First-principles data

Ba2O6TiZr (P4/mmm, tetragonal) | GGA-PBEsol | cell volume V: 136.0 Å³ | number of formula units Z: 1 | volume per atom: 13.60 Å³
Ba2O6SnZr (P4/mmm, tetragonal) | LAK | cell volume V (Z = 1): 148.0 Å³ | volume per atom: 14.80 Å³
Ag3Pt (Pm-3m, cubic) | PET-OMat-S (machine-learned potential) | cell volume V: 68.12 Å³ | number of atoms in the cell: 4
ZrWSn2Se3S5 (P1) | PET-MAD-S 1.6 (machine-learned potential) | cell volume V: 296.5 Å³ | number of atoms in the cell: 12